Simulation summary

BiScWO6 [P-31c]; r2SCAN meta-GGA; DOS effective mass m$_d$* of the conduction band 1.7 m_0; N$_C$ (300 K) 5.4e+19 per cm³; energy separation to the next conduction band 0.53 eV; hole effective mass m$_p$* 0.56 m_0; density of states effective mass of holes 0.55 m_0; effective DOS N$_v$ (T = 300 K) 1e+19 per cm³
CdNa$_2$GeF$_8$ [Cmmm, #65]; HSE06 hybrid DFT; theoretical minimum vertical gap between the valence and conduction bands 7.02 eV; theoretical band gap with SOC 6.32 eV
melt-quenched amorphous Te$_{0.63}$Si$_{0.29}$Ga$_{0.08}$; r2SCAN+rVV10 (remark: a learned potential made the glass; this method failed its lab check; its conductivities tend to be low); Allen-Feldman thermal conductivity at 100 K 0.109 W/mK; Allen-Feldman thermal conductivity at 150 K 0.115 W/mK; Allen-Feldman thermal conductivity at 200 K 0.118 W/mK; Allen-Feldman thermal conductivity at 250 K 0.119 W/mK; Allen-Feldman thermal conductivity at 400 K 0.121 W/mK; Allen-Feldman thermal conductivity at 500 K 0.122 W/mK
melt-quenched amorphous Se$_{0.64}$Sb$_{0.19}$Ge$_{0.12}$S$_{0.05}$; r2SCAN+rVV10 (remark: a learned potential made the glass); gravimetric density 4.605 g/cm^3; modulus of elasticity in tension 16.9 GPa; mean coordination number 2.49; average bond length 2.491 Å; formation energy E$_f$ -0.148 eV/atom
MgCr5S8 [I-4m2]; r2SCAN meta-GGA; average volume per atom 18.4 Å³ per atom
Pt$_2$ZrS$_2$Se$_4$ [C2/m, #12], with the lattice vectors of ZrSn$_2$S$_2$Se$_4$; r2SCAN+rVV10 (remark: without LO-TO splitting); top zone-centre optical mode 328 cm-1
VInO$_4$-I; vdW-DF2; theoretical largest spacing between adjacent energy levels near the Fermi level 2.947 eV; theoretical energy gap between occupied and unoccupied states 2.947 eV
Zn$_2$SbI [I-42d, #122]; phonons at Γ and the response to a field (r2SCAN); AMSET input static dielectric constant ε$_0$ 13.5; ħω_po 13 meV
RuHfGe [Pnma, #62]; vdW-DF3-opt2 (remark: doubtful: it includes the strain energy of another functional's geometry); heat of formation -0.70 eV/atom
NiInLi$_2$F$_8$ [Cmmm, #65], under 3 GPa; r2SCAN meta-GGA (remark: doubtful); harmonic average of the effective mass of holes over crystal directions 4.169 m_0
BiAuPd$_4$Mg$_2$ [R-3m, #166]; r2SCAN meta-GGA; 400–700 nm absorption cross section per volume of a sphere in water in the small-particle limit 23 μm²/μm³; 700–1350 nm absorption cross section per volume of a sphere in water in the small-particle limit 6.0 μm²/μm³
GaCoAg$_2$F$_7$ weberite; r2SCAN+U and HSE06 (remark: has imaginary modes); optical dielectric constant 2.46; n 1.57; birefringence δ 0.010; below-gap reflectance 0.049; electronic polarizability volume 11.4 Å³ per formula unit; frequency of the highest polar LO mode 586 cm-1
Li2HfI6 [R-3]; r2SCAN+rVV10; average Bader volume of Li 4.1 Å^3; average Bader volume of Hf 14.0 Å^3; average Bader volume of I 47.0 Å^3
Ni$_5$Sr$_6$O$_{15}$ [R32, #155]; r2SCAN+U; heat of formation -2.01 eV/atom
BiBa$_3$NaO$_6$ [R-3c, #167]; r2SCAN meta-GGA; vibrational free energy F$_{vib}$ at T = 50 K 44 meV atom⁻¹; vibrational free energy F$_{vib}$ at T = 100 K 41 meV atom⁻¹; vibrational free energy F$_{vib}$ at T = 200 K 26 meV atom⁻¹; vibrational free energy F$_{vib}$ at T = 298 K 2 meV atom⁻¹; vibrational free energy F$_{vib}$ at T = 600 K -114 meV atom⁻¹; vibrational free energy F$_{vib}$ at T = 1000 K -325 meV atom⁻¹
HfMgO$_3$ [R3c, #161]; r2SCAN meta-GGA (remark: signs depend on the cell's orientation); EO coefficient r33 6.99 pm/V; EO coefficient r22 -1.54 pm/V; EO coefficient r51 0.73 pm/V; EO coefficient r13 -0.72 pm/V
BiSbAs [C2/m]; r2SCAN+rVV10; Fermi-level density of states g(E$_F$) in the presence of SOC 0.08 per eV per atom
TiZrCN [R3m], -2.4% uniaxial strain along [1-100], other dimensions held; HSE06 hybrid DFT; theoretical bandgap energy 0.00 eV
Sr2ScHfAs4 [P2/m]; r2SCAN+rVV10; magnitude of the Hf quadrupole coupling constant 239 MHz; highest nuclear quadrupole resonance frequency of hafnium 46.9 MHz
LaSF [P4/nmm]; r2SCAN meta-GGA; vibrational free energy F$_{vib}$ at T = 50 K 36 meV atom⁻¹; vibrational free energy F$_{vib}$ at T = 100 K 34 meV atom⁻¹; vibrational free energy F$_{vib}$ at T = 200 K 18 meV atom⁻¹; vibrational free energy F$_{vib}$ at T = 298 K -7 meV atom⁻¹; vibrational free energy F$_{vib}$ at T = 600 K -128 meV atom⁻¹; vibrational free energy F$_{vib}$ at T = 1000 K -347 meV atom⁻¹
Rh$_2$NiMn [P4/mmm, #123]; r2SCAN meta-GGA; NN Mn–Rh separation 2.61 Å; NN Ni–Rh separation 2.61 Å
CaKF$_3$ [Pnma, #62], point defect $\mathrm{La_{Ca}}$, growth conditions most conducive to defect formation; r2SCAN with HSE06 band edges; defect formation energy at mid-gap -1.94 eV
NiRhPd4 [C2/m]; r2SCAN meta-GGA; heat of formation 0.04 eV/atom
cubic BaF2 [Fm-3m]; revPBE (remark: of the electrons alone, at long wavelengths); n 1.51; birefringence δ 0.000 [expt.: refractive index = 1.5 (at 2500 nm)]